Simulation summary

Y3CuO5 (C2/m); r2SCAN; density 4.87 g/cm³; energy above competing phases 108 meV/atom; cohesive energy 6.59 eV/atom
MgAg9Ga2 (P4/mmm); r2SCAN; reflectance (450 nm) 61 %; reflectance (550 nm) 86 %; reflectance (633 nm) 92 %; reflectance (650 nm) 92 %
Ge2O3 (R-3), at 600 K; r²SCAN+rVV10; lattice thermal conductivity 11 W/(m K); isotopically pure lattice thermal conductivity 12 W/(m K); lattice thermal conductivity in 100 nm grains 6.2 W/(m K); lattice thermal diffusivity 4.0 mm²/s; isochoric heat capacity 2.88 MJ/(m³ K); heat capacity weighted anharmonic linewidth percent of frequency 3.3
Zr2Ta3Nb3O12 (P1); AM05 (remark: doubtful: it includes the strain energy of another functional's geometry); formation energy -2.71 eV/atom
ordered Ba0.5Sr0.5In (P4/mmm); r2SCAN; bulk modulus 28 GPa
zinc-blende GeSi (F-43m); HSE06+D3; calculated band gap 1.05 eV [experimental value: Si0.5Ge0.5 (alloy, amorphous): optical gap = 1.45 eV (film, hydrogenated a-Si,Ge:H, about 50 at.% Ge, glow discharge, Tauc plot)]
CdHgZn2Te4 (P-42m); MACE-MPA-0+D3(BJ) (machine-learned potential); volume 31.8 Å³/atom
Cu2FeIrO4 (P-3m1); r²SCAN + SOC; magnetic anisotropy constant 0.73 MJ/m³; magnetic anisotropy energy 0.43 meV per magnetic atom
tungsten oxytetrafluoride (P-1); PBEsol (remark: it relaxed far from the starting structure); formation energy -2.59 eV/atom [experimental value: WOF4 (C2/m): formation enthalpy = -1407 kJ/mol (298 K)]
divanadium nitride (P4_2/mnm); AM05 (remark: without LO-TO splitting); highest zone-center phonon 700 cm-1
La2PaPuN6 (P2_1/c); r2SCAN; volume 15.2 Å³/atom
Pb3CdS4 (Pm-3m); r²SCAN+rVV10; calculated band gap 0.00 eV
LiCd2AlSe4 (I-42m); N12; bulk modulus 43 GPa
Hf4CN (P-3m1), (01-12) surface; r2SCAN; surface energy 1.81 J/m2
CdAlGeN3 (P2_1); PBEsol; transverse speed of sound in a polycrystal 3.880 km/s; elastic Debye temperature 561.1 K
interface of Zn0.75Mg0.25S0.3125Te0.6875 with Ga0.625In0.375As on a (110) InP substrate; HSE06 + SOC; hole barrier from the first layer into the second -0.448 eV; calculated first layer's gap 1.985 eV; calculated second layer's gap 0.575 eV